Simulation summary

GGA-PBEsol run on orthorhombic Mn5FeGeGa (space group Amm2) finished: density of states within about 0.4 eV of the Fermi level = 1.203 states/eV per atom, spin polarisation near the Fermi level = 36.27 %, largest spin moment on one atom = 1.583 μB, energy of mixing from Mn6GeGa and Fe6GeGa in the Amm2 structure = -5.232 meV/atom
r²SCAN run on tetragonal Pd2Al (space group I4/mcm) finished: density of states within about 0.4 eV of the Fermi level = 0.348 states/eV per atom
GGA-PBEsol run on tetragonal Hf4CoP (space group P4/mcc), -2.25% strain along [001], no Poisson relaxation finished: density of states within about 0.4 eV of the Fermi level = 0.909 states/eV per atom, uniaxial stress, positive in tension = -5.458 GPa
r²SCAN run on orthorhombic Ca2Ta25C27 (space group Immm), near configuration finished: density of states within about 0.4 eV of the Fermi level = 0.283 states/eV per atom
r²SCAN run on FeCo9Pd2 (space group P3m1), on the lattice of FeCo9Ni2 finished: density of states within about 0.4 eV of the Fermi level = 0.690 states/eV per atom, spin polarisation near the Fermi level = -62.17 %, largest spin moment on one atom = 2.835 μB
r²SCAN+rVV10 run on MnB (space group I41/amd), Ti substituting for Mn, 1 in 16 finished: density of states within about 0.4 eV of the Fermi level = 0.374 states/eV per atom, spin polarisation near the Fermi level = 8.48 %, net spin moment of the cell = 31.36 μB, largest spin moment on one atom = 2.359 μB
GGA-PBEsol run on tetragonal V2MoAl (space group P42/mmc), Ta_Mo, 1 of 8 replaced finished: density of states within about 0.4 eV of the Fermi level = 1.214 states/eV per atom
r²SCAN run on rhombohedral Mn4SnSe8 (space group R-3m), moments aligned ferromagnetically finished: density of states within about 0.4 eV of the Fermi level = 0.351 states/eV per atom, spin polarisation near the Fermi level = 88.72 %, largest spin moment on one atom = 4.097 μB
HSE run on monoclinic SnGe2Si3C2 (space group Pm) finished: density of states within about 0.4 eV of the Fermi level = 0.147 states/eV per atom
r²SCAN run on cubic VCo3 (space group Pm-3m), Au_V, 1 of 8 replaced finished: density of states within about 0.4 eV of the Fermi level = 1.048 states/eV per atom
r²SCAN run on tetragonal TaCuAl6 (space group P4/mmm) finished: density of states within about 0.4 eV of the Fermi level = 0.486 states/eV per atom
HSE run on triclinic Pt10SeS7 (space group P1) finished: density of states within about 0.4 eV of the Fermi level = 0.233 states/eV per atom